DFT results

| compound | symmetry | theory | result |
|---|---|---|---|
| ScLiGaAl | #47 | r2SCAN+SOC | computed band gap 0.0 eV |
| Tl₄La₃PuS₈ | #166 | r2SCAN+rVV10 | m_e* (∥ ab) 8.9 m₀ |